Compound & Space group & Method & Result \\
\hline
Sr6S5Te & C2/m & r2SCAN+rVV10 & cell volume V (24 atoms) 691.3 Å³ \\
Sr$_{3}$GeO & Imma & revPBE0 & cell volume V 524.9 Å³; number of atoms in the cell 20 \\
Mg3ZnS4 & P-43m & r2SCAN+rVV10 & cell volume V 173.6 Å³; number of formula units Z 1 \\
In3Al2P3As2 & R3m & MACE-MPA-0 (machine-learned potential) & cell volume V (hexagonal axes) 755.6 Å³; number of formula units Z 3 \\
YAu$_{4}$P$_{2}$F & P1 & r2SCAN+rVV10 & cell volume V (Z = 10) 1450 Å³; volume per atom 18.13 Å³ \\
Sr4YZn5 & P4/mmm & DFT (r2SCAN) & cell volume V 276.9 Å³; number of atoms in the cell 10 \\
α-Li$_{2}$O & - & PET-OMat-S (machine-learned potential) & cell volume V (12 atoms) 99.05 Å³ \\
Mg$_{2}$Si & Fm-3m & DFT-PBEsol & cell volume V (Z = 4) 253.0 Å³ \\
Li2TiGeO5 & P4/nmm & BLYP & cell volume V 205.9 Å³; number of atoms in the cell 18; volume per atom 11.44 Å³ \\
LiCa & Cmcm & DFT-PBE & cell volume V 255.9 Å³; number of formula units Z 4; volume per atom 31.99 Å³ \\
MgLi$_{2}$SiSe$_{4}$ & I-42m & SCAN & cell volume V (16 atoms) 370.6 Å³ \\
NaBaScGe$_{2}$O$_{7}$ & P-1 & DFT-PBEsol & cell volume V (24 atoms) 340.1 Å³ \\
ZnHg2SSe2 & Cmc21 & MACE-MPA-0 (machine-learned potential) & cell volume V 645.7 Å³; number of atoms in the cell 24 \\
GaAl$_{3}$P$_{2}$Sb$_{2}$ & Cm & hybrid DFT (HSE06) & cell volume V (16 atoms) 393.3 Å³; volume per atom 24.58 Å³ \\
Ta$_{2}$NbGa$_{2}$ & P4/mbm & hybrid DFT (HSE06) & cell volume V 165.3 Å³; number of atoms in the cell 10; volume per atom 16.53 Å³ \\
LiFeScS3 & C2/m & r2SCAN+rVV10 & cell volume V (Z = 4) 401.5 Å³ \\